r²SCAN gives Sr2Pd4GaSb3 in P-4m2 a DOS at the Fermi level (SOC included) of 0.53 per eV per atom.